PET-OMAD-S (machine-learned potential) gives Zn₅S₄Se (space group I4̄) a unit cell volume of 396.1 Å³ and a number of atoms in the cell of 20.